First-principles data

compound; space group; functional; number of electrons outside the atoms per formula unit
Sc3NSe; Cmcm, No. 63; r2SCAN; 0.28
Ca6Ge2O; P21/c; r2SCAN; 0.98